[r2SCAN] HfTiSi2O8 (Pm), Er substituting for Hf, 1 in 4 (remark: doubtful): net spin moment of the cell = 3.132 μB, largest spin moment on one atom = 3.010 μB
[r2SCAN] scheelite-type CaMoO4 (No. 88), Lu dopant on a Mo site, Lu doping level: 12.5%: net spin moment of the cell = 3 μB, largest spin moment on one atom = 0.603 μB
[TASK] Sc2 Se3, Pb dopant on a Sc site in a sheet, on 1 of 14 sublattice sites: net spin moment of the cell = 1 μB, largest spin moment on one atom = 0.150 μB
[rMS-RPBEl] monoclinic Au1 Mn1 O3 (No. 11), neutral interstitial H, calculated in a cell of 30 atoms (remark: not the ground state): net spin moment of the cell = 24.99 μB, largest spin moment on one atom = 3.977 μB